Computed values

Task: estimate the r²SCAN result for Zr5RuSb2 in I4/mcm.
Answer: net magnetic moment 0.00 μB/atom

Q: What does r²SCAN give for Y3Co2Ge3 in Cmcm?
A: The log moment slope with log volume is 1.44 and the hydrostatic bulk modulus is 97.4 GPa.

Task: estimate the r2SCAN+rVV10 result for BiSn3Se6 in P21/m.
Answer: states at the Fermi level 0.17 per eV per atom

Task: estimate the r²SCAN result for RuRh in P-3m1.
Answer: reflectance (450 nm) 74 %, reflectance (550 nm) 72 %, reflectance (633 nm) 71 % and reflectance (650 nm) 70 %

Task: estimate the r2SCAN and r2SCAN+rVV10 result for Mg3CdSe4 in P-43m.
Answer: largest Pockels coefficient 1.50 pm/V, largest n3r 15.3 pm/V, largest n3r over the permittivity along the field 2.10 pm/V and refractive index 2.166

Task: estimate the r²SCAN result for Al5O3N3 in Pmm2.
Answer: shear modulus 70.6 GPa, Young's modulus 180 GPa, Poisson ratio 0.28, density 3.01 g/cm³, hydrostatic bulk modulus 132 GPa and universal anisotropy index 2.4

Task: estimate the PBEsol result for beta-ZrMo2O8 (uniaxially strained by +2% along [100]).
Answer: lowest optical phonon at the zone centre (negative if imaginary) 60.62 cm⁻¹, mean electronic relative permittivity 5.026 and long-wavelength refractive index (mean over directions) 2.242

Q: What does r2SCAN+rVV10 give for C20H20CuF6N4P in I-4?
A: The electrons per atom (filled shells, C 2p) is 2.5, the band centre from the valence band top (filled shells, C 2p) is -5.76 eV, the electrons per atom (filled shells, P 3p) is 0.8, the band centre from the valence band top (filled shells, P 3p) is -9.29 eV, the electrons per atom (filled shells, F 2p) is 5.4 and the band centre from the valence band top (filled shells, F 2p) is -6.03 eV.

Q: What does r²SCAN give for ThHf2N2(01-15) surface in R-3m?
A: The work function is 3.04 eV.

Q: What does vdW-DF2 give for Ta2Pt2GeSi in Pmc21 (using the Ta2Ni2GeSi cell parameters)?
A: The density of states within about 0.4 eV of the Fermi level is 0.510 states/eV per atom.

Task: estimate the r2SCAN with spin–orbit coupling result for conduction-band electrons in Ba2Ge5N8 in Pmn21.
Answer: highest power factor over relaxation time (with a coefficient of at least 100 microvolt per K, 900 K) 11 ×10¹⁰ W/(m K² s)

Task: estimate the r²SCAN result for La4Ag3 in I4/mmm.
Answer: formation energy -0.17 eV/atom

Q: What does r2SCAN+rVV10 give for BaSrZn in P4/nmm?
A: The mean Bader basin volume (Ba) is 41.4 Å³, the mean Bader basin volume (Sr) is 30.7 Å³ and the mean Bader basin volume (Zn) is 46.0 Å³.

Task: estimate the r²SCAN result for Y5Ag4Ga in P4/mmm.
Answer: interband ε2 (3 eV) 7.7 and interband ε2 (5 eV) 4.9

Q: What does HSE06 give for CaMg5Cu2 in Immm?
A: The density of states within about 0.2 eV of the Fermi level is 0.398 states/eV per atom.

Q: What does r2SCAN shifted to the HSE06 gap give for mullite-type Bi2Al4O9?
A: The refractive index at long wavelengths is 1.96, the electronic permittivity is 3.84, the refractive index at 589 nm is 2.00, the birefringence at long wavelengths is 0.040, the birefringence at 589 nm is 0.040 and the Abbe number is 31.

Task: estimate the r2SCAN+rVV10 with HSE06 band edges result for a TiSi2(010) (Fddd)/ScAlO3(110) (Pnma) stack (remark: this method failed a lab check: a barrier's change between two metals on one substrate).
Answer: electron barrier 3.14 eV and hole barrier 3.39 eV

Task: estimate the r²SCAN result for the Rh2Sn/Ge(001) metal-semiconductor junction.
Answer: interface energy 0.19 J/m²

Task: estimate the r2SCAN+rVV10 result for the Rh(100)/1L MoTe2 contact.
Answer: unrelaxed work of separation 1.86 J/m², spacing 2.35 Å, work function of the contact 5.20 eV and change of vacuum level on adding the sheet -0.799 eV

Task: estimate the r2SCAN+rVV10 result for C9H20Br4ClN in I-4.
Answer: nearest neighbours (C–H) 1.09 Å, nearest neighbours (C–N) 1.51 Å, nearest neighbours (C–Br) 1.97 Å and nearest neighbours (H–Cl) 2.91 Å

Q: What does SOGGA11 give for a neutral Cu-on-Ge antisite in CuGeF6 in P-1 (32-atom cell) (remark: doubtful)?
A: The net spin moment of the cell is 3 μB and the largest spin moment on one atom is 0.868 μB.

Q: What does HSE06 give for CaMnTeO6 in P312?
A: The sizes of the largest moments within atomic spheres (Mn) is 2.63 μB.

Q: What does HSE06+BSE give for Cs2KNa3F6 in C2?
A: The binding energy of the lowest direct exciton is 1.454 eV, the energy of the lowest bright exciton is 6.091 eV and the refractive index at 589 nm with excitons is 1.524.

Q: What does r2SCAN+rVV10 give for K6MoP4 in P63mc?
A: The mean electron effective mass is 2.10 m_e.

Q: What does r2SCAN with spin–orbit coupling give for La2FeSi in R3m?
A: The orbital moments (spins along a, Fe) is 0.055 μB.

Task: estimate the r2SCAN+rVV10 result for LiCl2F8 in C2/c.
Answer: states at the Fermi level 0.25 per eV per atom

Task: estimate the LDA result for neutral Mo on the Co site in TaMoRh3Co3 in P-6m2 (24-site supercell, all Δμ = 0 relative to the elemental phases) (remark: doubtful: it includes the strain energy of another functional's geometry).
Answer: formation energy 0.32 eV

Task: estimate the r2SCAN with HSE06 band edges result for crystalline MoAlC2/a-HfSiO4, interfacial oxygen 4.5 nm⁻² (remark: a learned potential made the glass; doubtful).
Answer: hole barrier 4.532 eV

Task: estimate the r2SCAN+rVV10 result for Sr3LaAs3 in P213.
Answer: shear modulus 28.4 GPa, Young's modulus 70.4 GPa, Poisson ratio 0.24, density 5.06 g/cm³, hydrostatic bulk modulus 45.5 GPa and universal anisotropy index 0.32

Q: What does r²SCAN give for ScAlWO6 in P-31c (600 K)?
A: The frequency below which heat is carried (50%) is 72 cm-1 and the frequency below which heat is carried (90%) is 233 cm-1.

Q: What does r²SCAN give for Fe2CoCuN in P4/mmm?
A: The mean interband ε2 from 800 to 2500 nm is 25.

Q: What does r2SCAN+rVV10 give for C16H14Br2N2O2 in P21/c?
A: The mean electron effective mass is 2.70 m_e.